Computed values

1. Ca4GeTe3Se2 in P1: hybrid DFT (HSE06) unit cell volume 295.7 Å³, number of formula units Z 1
2. AuSe<sub>2</sub> in P6<sub>3</sub>/mmc, no. 194: r²SCAN+SOC unit cell volume (Z = 2) 146.2 Å³
3. SrLa<sub>3</sub>MgCoO<sub>8</sub> in Amm2, no. 38: r²SCAN+U unit cell volume 377.7 Å³, number of formula units Z 2, volume per atom 13.49 Å³
4. CsRb<sub>3</sub>Ag<sub>2</sub>As<sub>2</sub> in Pm, no. 6: r²SCAN+rVV10 unit cell volume 264.0 Å³, number of formula units Z 1, volume per atom 33.00 Å³